Calculated properties

* glassy HfSiOxNy (Hf:Si = 62:38, O:N = 59:41): r²SCAN+rVV10 (remark: a learned potential made the glass) isochoric specific heat capacity from harmonic phonons at 100 K 0.122 J/g·K, isochoric specific heat capacity from harmonic phonons at 150 K 0.184 J/g·K, isochoric specific heat capacity from harmonic phonons at 200 K 0.235 J/g·K, isochoric specific heat capacity from harmonic phonons at 250 K 0.277 J/g·K, isochoric specific heat capacity from harmonic phonons at 300 K 0.310 J/g·K, isochoric specific heat capacity from harmonic phonons at 400 K 0.355 J/g·K
* Pt2Au2ZrO5 [C2/m]: r²SCAN ρ 10.98 g/cm^3, energy above the convex hull of competing phases 385 meV atom⁻¹, cohesion energy 4.84 eV atom⁻¹
* magnesium indium tin arsenide (MgIn2SnAs4) [I-42m]: r²SCAN, on the structure from HSEsol optical relative permittivity at the r²SCAN level 10.69
* potassium lithium zinc fluoride (K2LiZnF6) [Fm-3m]: r²SCAN electronic DOS at the Fermi energy 0.43 per eV per atom